Y4Ni3C5 in No. 12 / r²SCAN / absorption of a small sphere in water (400 to 700 nm) 22 μm²/μm³ / absorption of a small sphere in water (700 to 1350 nm) 6.6 μm²/μm³